Compound  Symmetry  Functional  Result
hexagonal YCrC$_{2}$  #194  r2SCAN meta-GGA  energy above hull 46 meV/atom; cohesive energy 5.98 eV/atom; states at Fermi level 0.38 per eV per atom; unenhanced Sommerfeld coefficient 3.60 mJ/(mol K²); density 5.71 g/cm³
tetragonal Y$_{2}$Pt$_{9}$Bi  #123  r2SCAN meta-GGA  energy above hull 54 meV/atom; cohesive energy 5.85 eV/atom; states at Fermi level 0.45 per eV per atom; unenhanced Sommerfeld coefficient 12.7 mJ/(mol K²); density 17.12 g/cm³; formation energy with spin-orbit coupling -0.646 eV/atom